Within DFT (r2SCAN), tetragonal AlCa₄Sn₃ (I4/mcm, tetragonal) is found to have a bare intraband plasma frequency ħω_p of 2.38 eV, a smallest principal Drude plasma energy ħω_p of 1.18 eV, a lowest plasmon energy ħω_pl of 12.21 eV, a fraction of incident sunlight absorbed by an opaque specimen of 50 %, a visible light transmission (VLT) through a 10 nm film of 21 % and a hyperbolic bandwidth of 0.33 eV.
Within DFT (r2SCAN), rhombohedral Ti₂V₂W₃ (R3̄m, rhombohedral) is found to have a bare intraband plasma frequency ħω_p of 4.63 eV, a smallest principal Drude plasma energy ħω_p of 4.53 eV, a lowest plasmon energy ħω_pl of 10.44 eV, a fraction of incident sunlight absorbed by an opaque specimen of 39 %, a visible light transmission (VLT) through a 10 nm film of 23 % and a hyperbolic bandwidth of 0.00 eV.
Within r2SCAN+rVV10, tetragonal AuLaSb₂ (P4/nmm, tetragonal) is found to have a bare intraband plasma frequency ħω_p of 4.47 eV, a smallest principal Drude plasma energy ħω_p of 1.41 eV, a lowest plasmon energy ħω_pl of 13.36 eV, a fraction of incident sunlight absorbed by an opaque specimen of 45 %, a visible light transmission (VLT) through a 10 nm film of 17 % and a hyperbolic bandwidth of 0.58 eV.
monoclinic Al₂Hf₄In₅ (P2/m, monoclinic) was studied in DFT (r2SCAN), where its bare intraband plasma frequency ħω_p equals 2.88 eV, its smallest principal Drude plasma energy ħω_p equals 1.85 eV, its lowest plasmon energy ħω_pl equals 14.42 eV, its fraction of incident sunlight absorbed by an opaque specimen equals 44 %, its visible light transmission (VLT) through a 10 nm film equals 18 % and its hyperbolic bandwidth equals 0.00 eV.
Within DFT (r2SCAN), cubic GaIrRuZn (F4̄3m, cubic) is found to have a bare intraband plasma frequency ħω_p of 6.96 eV, a lowest plasmon energy ħω_pl of 19.81 eV, a Q_LSP (−ε′/ε″) at 633 nm of 0.20, a fraction of incident sunlight absorbed by an opaque specimen of 35 %, a visible light transmission (VLT) through a 10 nm film of 44 % and an interband ε2 averaged over 800–2500 nm of 13.
Mg7In2Al2 (C2/m) was studied in DFT (r2SCAN), where its bare intraband plasma frequency ħω_p equals 6.11 eV, its smallest principal Drude plasma energy ħω_p equals 5.64 eV, its lowest plasmon energy ħω_pl equals 11.74 eV, its Q_LSP (−ε′/ε″) at 633 nm equals 2.1, its fraction of incident sunlight absorbed by an opaque specimen equals 14 % and its visible light transmission (VLT) through a 10 nm film equals 17 %.
Within DFT (r2SCAN), orthorhombic Al₆Cu₆Y (Immm, orthorhombic) is found to have a bare intraband plasma frequency ħω_p of 5.46 eV, a smallest principal Drude plasma energy ħω_p of 4.91 eV, a lowest plasmon energy ħω_pl of 15.81 eV, a Q_LSP (−ε′/ε″) at 633 nm of 0.00, a fraction of incident sunlight absorbed by an opaque specimen of 37 % and a visible light transmission (VLT) through a 10 nm film of 21 %.
orthorhombic Ga₂P₂Ti₅ (Cmce, orthorhombic) was studied in DFT (r2SCAN), where its bare intraband plasma frequency ħω_p equals 2.22 eV, its smallest principal Drude plasma energy ħω_p equals 1.73 eV, its lowest plasmon energy ħω_pl equals 18.42 eV, its fraction of incident sunlight absorbed by an opaque specimen equals 46 %, its visible light transmission (VLT) through a 10 nm film equals 25 % and its hyperbolic bandwidth equals 0.00 eV.
monoclinic NSn₂Sr₂ (P2₁/m, monoclinic) was studied in r2SCAN+rVV10, where its bare intraband plasma frequency ħω_p equals 2.07 eV, its smallest principal Drude plasma energy ħω_p equals 0.75 eV, its lowest plasmon energy ħω_pl equals 0.76 eV, its transparency window width above the plasmon energy equals 0.00 eV, its fraction of incident sunlight absorbed by an opaque specimen equals 63 % and its visible light transmission (VLT) through a 10 nm film equals 37 %.
tetragonal HfRu₂Sc (P4/mmm, tetragonal) was studied in DFT (r2SCAN), where its bare intraband plasma frequency ħω_p equals 6.07 eV, its smallest principal Drude plasma energy ħω_p equals 5.82 eV, its lowest plasmon energy ħω_pl equals 12.56 eV, its fraction of incident sunlight absorbed by an opaque specimen equals 46 %, its visible light transmission (VLT) through a 10 nm film equals 25 % and its hyperbolic bandwidth equals 0.00 eV.
tetragonal Au₃Ba₂Ge₄Sn (P4̄m2, tetragonal) was studied in DFT (r2SCAN), where its bare intraband plasma frequency ħω_p equals 3.45 eV, its smallest principal Drude plasma energy ħω_p equals 1.88 eV, its lowest plasmon energy ħω_pl equals 12.09 eV, its fraction of incident sunlight absorbed by an opaque specimen equals 40 %, its visible light transmission (VLT) through a 10 nm film equals 25 % and its hyperbolic bandwidth equals 0.00 eV.
Within DFT (r2SCAN), tetragonal Au₄Ga₃SbSr₂ (P4̄m2, tetragonal) is found to have a bare intraband plasma frequency ħω_p of 4.66 eV, a smallest principal Drude plasma energy ħω_p of 2.93 eV, a lowest plasmon energy ħω_pl of 12.28 eV, a Q_LSP (−ε′/ε″) at 633 nm of 0.49, a fraction of incident sunlight absorbed by an opaque specimen of 35 % and a visible light transmission (VLT) through a 10 nm film of 30 %.
orthorhombic Li₂O₃Ta (Immm, orthorhombic) was studied in DFT (r2SCAN), where its bare intraband plasma frequency ħω_p equals 4.02 eV, its smallest principal Drude plasma energy ħω_p equals 0.85 eV, its lowest plasmon energy ħω_pl equals 2.90 eV, its transparency window width above the plasmon energy equals 2.29 eV and its fraction of incident sunlight absorbed by an opaque specimen equals 54 %.
Within DFT (r2SCAN), ZrPtIn2 (Cmcm) is found to have a bare intraband plasma frequency ħω_p of 3.10 eV, a smallest principal Drude plasma energy ħω_p of 3.01 eV, a lowest plasmon energy ħω_pl of 13.26 eV, a fraction of incident sunlight absorbed by an opaque specimen of 43 %, a visible light transmission (VLT) through a 10 nm film of 20 % and a hyperbolic bandwidth of 0.00 eV.
HgPo (Fm-3m) was studied in r2SCAN+rVV10, where its bare intraband plasma frequency ħω_p equals 6.91 eV, its lowest plasmon energy ħω_pl equals 11.56 eV, its Q_LSP (−ε′/ε″) at 633 nm equals 0.08, its fraction of incident sunlight absorbed by an opaque specimen equals 31 %, its visible light transmission (VLT) through a 10 nm film equals 10 % and its interband ε2 averaged over 800–2500 nm equals 6.7.
When Pd (Fm-3m) is measured, the plasma energy is 6.5 eV (crystalline, Drude fit). bcc palladium was studied in DFT (r2SCAN), where its bare intraband plasma frequency ħω_p equals 8.28 eV, its lowest plasmon energy ħω_pl equals 7.68 eV, its Q_LSP (−ε′/ε″) at 633 nm equals 1.2, its fraction of incident sunlight absorbed by an opaque specimen equals 23 %, its visible light transmission (VLT) through a 10 nm film equals 28 % and its interband ε2 averaged over 800–2500 nm equals 27.